According to r2SCAN, Pt3Mo [Pm-3m, #221] has a near-Fermi-level density of states (DOS, window half-width ≈ 0.2 eV) of 0.706 states/eV per atom, an average electron speed at the Fermi level of 3.743 10⁵ m/s, a DOS spin polarization near E_F of 68.93 % and a maximum local spin moment of 1.678 μB. At the r²SCAN+SOC level, a neutral Ga vacancy in IrZnGa [P-62m] (27-atom cell, from the pure elements) (remark: doubtful: it includes the strain energy of another functional's geometry) shows an E_f of 1.8 eV. According to r2SCAN, K3YAs2O6 [P-3m1] has a ⟨V_Bader⟩(K) of 19.2 Å^3, a ⟨V_Bader⟩(Y) of 12.3 Å^3, a ⟨V_Bader⟩(As) of 21.1 Å^3 and a ⟨V_Bader⟩(O) of 15.9 Å^3. According to r2SCAN, Cu3Pt4O12 [Im-3] has a d_NN(Cu–O) of 1.86 Å and a d_NN(Pt–O) of 2.01 Å. At the r2SCAN level, Nb4C2BiAs [P-6m2, #187] shows a calculated bandgap of 0.0 eV. At the PBEsol level, Ag3IrSr4 [R-3m, #166] shows a formation energy per atom of -0.2 eV per atom. At the r2SCAN level, Au2AgSc2 [P4/mbm, #127] shows a reflectance at 450 nm of 48 %, a reflectance at 550 nm of 50 %, a reflectance at 633 nm of 55 % and a reflectance at 650 nm of 57 %. According to r²SCAN+rVV10, rock-salt neodymium monoselenide [Fm-3m, #225] has a reflectance at 450 nm of 7 %, a reflectance at 550 nm of 60 %, a reflectance at 633 nm of 79 % and a reflectance at 650 nm of 82 %.